DFT results

r²SCAN run on Pt2RhV (Ama2, orthorhombic) finished: magnetisation = 0.033 T, spin polarisation at Fermi level = 50 %
r²SCAN run on O6PdSbSr (P312, trigonal) finished: magnetisation = 0.091 T, spin polarisation at Fermi level = -100 %
r²SCAN+rVV10 run on Cl6IrSr (C2/c, monoclinic) finished: magnetisation = 0.060 T, spin polarisation at Fermi level = -98 %
r²SCAN+U run on CaF4Fe (C2/c, monoclinic) finished: magnetisation = 0.61 T
r²SCAN+rVV10 run on Ba6I3PPt2 (C2/m, monoclinic) finished: magnetisation = 0.020 T, spin polarisation at Fermi level = 5 %
r²SCAN+U run on Fe8O27Sr12 (P-1, triclinic) finished: magnetisation = 0.66 T, spin polarisation at Fermi level = 100 %
r²SCAN run on CuHfPtRu (Pmmm, orthorhombic) finished: magnetisation = 0.077 T, spin polarisation at Fermi level = -49 %
r²SCAN run on BMgNiRh2 (P4/mmm, tetragonal) finished: magnetisation = 0.16 T, spin polarisation at Fermi level = -71 %
r²SCAN run on LaTa4O12 (Im-3m) finished: magnetisation = 0.047 T, spin polarisation at Fermi level = -74 %
r²SCAN run on Fe4Zn5 (I4/mmm) finished: magnetisation = 1.07 T, spin polarisation at Fermi level = -30 %
r²SCAN+rVV10 run on C24H24O18Yb2 (P-1, triclinic) finished: magnetisation = 0.035 T
r²SCAN+U run on CuF4Ni (Cmmm, orthorhombic) finished: magnetisation = 0.17 T
r²SCAN run on Sr2Eu(BO3)2 (C2/m) finished: magnetisation = 0.56 T, spin polarisation at Fermi level = 90 %
r²SCAN+rVV10 run on CrCs3S3 (Cmce, orthorhombic) finished: magnetisation = 0.15 T
r²SCAN run on Ag3Cs4F12Rb (I4/mmm, tetragonal) finished: magnetisation = 0.061 T, spin polarisation at Fermi level = -16 %
r²SCAN+U+rVV10 run on K4NiBr6 (R-3c) finished: magnetisation = 0.069 T